Calculated properties

[r2SCAN+rVV10] CsGdZnSe3 [Cmcm], at 600 K: median mean free path of heat carriers = 6.8 nm, median phonon group velocity (heat-carrying modes) = 1.5 km s⁻¹, median lifetime of the phonons responsible for heat conduction = 4.8 ps
[DFT-r2SCAN] ordered Mg0.5Hg0.5S [P-4m2], at 300 K: median mean free path of heat carriers = 9.5 nm, median phonon group velocity (heat-carrying modes) = 2.4 km s⁻¹, median lifetime of the phonons responsible for heat conduction = 3.3 ps
[DFT-r2SCAN] cadmium disulfate [P2_1/c], at 300 K: median mean free path of heat carriers = 11 nm, median phonon group velocity (heat-carrying modes) = 1.8 km s⁻¹
[r2SCAN+rVV10] Ba2ZnSbAs [P2_1/m], at 300 K: median mean free path of heat carriers = 14 nm, median phonon group velocity (heat-carrying modes) = 1.5 km s⁻¹, median lifetime of the phonons responsible for heat conduction = 8.9 ps
[r2SCAN+U] potassium tetrafluorocobaltate(II) [C2/m], at 300 K: median mean free path of heat carriers = 5.6 nm, median phonon group velocity (heat-carrying modes) = 2.6 km s⁻¹, median lifetime of the phonons responsible for heat conduction = 2.0 ps
[DFT-r2SCAN] Ag2CdGeS4 [Pmn21], at 300 K: median mean free path of heat carriers = 28 nm, median phonon group velocity (heat-carrying modes) = 1.5 km s⁻¹, median lifetime of the phonons responsible for heat conduction = 16 ps
[DFT-r2SCAN] zirconium germanate [I4_1/amd], at 600 K: median mean free path of heat carriers = 14 nm, median phonon group velocity (heat-carrying modes) = 3.7 km s⁻¹, median lifetime of the phonons responsible for heat conduction = 3.7 ps
[DFT-r2SCAN] In3S4 [Fd-3m], at 300 K: median mean free path of heat carriers = 4.7 nm, median phonon group velocity (heat-carrying modes) = 1.5 km s⁻¹, median lifetime of the phonons responsible for heat conduction = 2.9 ps
[r2SCAN+rVV10] ordered Mg0.5Zn0.5SnAs2 [I-4], at 600 K: median mean free path of heat carriers = 92 nm, median phonon group velocity (heat-carrying modes) = 2.1 km s⁻¹, median lifetime of the phonons responsible for heat conduction = 39 ps
[DFT-r2SCAN] BABF [P-62c], at 300 K: median mean free path of heat carriers = 15 nm, median phonon group velocity (heat-carrying modes) = 2.6 km s⁻¹, median lifetime of the phonons responsible for heat conduction = 5.9 ps
[r2SCAN+rVV10] CsAgNpS3 [Cmcm], at 300 K: median mean free path of heat carriers = 21 nm, median phonon group velocity (heat-carrying modes) = 1.6 km s⁻¹, median lifetime of the phonons responsible for heat conduction = 15 ps
[r2SCAN+U] Bi2NiAlO6 [R3], at 600 K: median mean free path of heat carriers = 23 nm, median phonon group velocity (heat-carrying modes) = 2.5 km s⁻¹, median lifetime of the phonons responsible for heat conduction = 8.1 ps
[DFT-r2SCAN] CuPtGaO4 [Imma], at 600 K: median mean free path of heat carriers = 25 nm, median phonon group velocity (heat-carrying modes) = 2.6 km s⁻¹, median lifetime of the phonons responsible for heat conduction = 7.7 ps
[r2SCAN+rVV10] CaSn2O3 [Pnma], at 600 K: median mean free path of heat carriers = 27 nm, median phonon group velocity (heat-carrying modes) = 2.1 km s⁻¹, median lifetime of the phonons responsible for heat conduction = 13 ps
[DFT-r2SCAN] Na3AlP2 [Ibam], at 300 K: median mean free path of heat carriers = 4.0 nm, median phonon group velocity (heat-carrying modes) = 2.4 km s⁻¹, median lifetime of the phonons responsible for heat conduction = 1.9 ps
[DFT-r2SCAN] NaNd(SO4)2 [P-1], at 300 K: median mean free path of heat carriers = 13 nm, median phonon group velocity (heat-carrying modes) = 2.6 km s⁻¹, median lifetime of the phonons responsible for heat conduction = 4.2 ps